Calculated properties

Sr2Ga2S (R-3m) was studied in r2SCAN, where its volume of the unit cell (hexagonal axes, Z = 3) equals 397.0 Å³.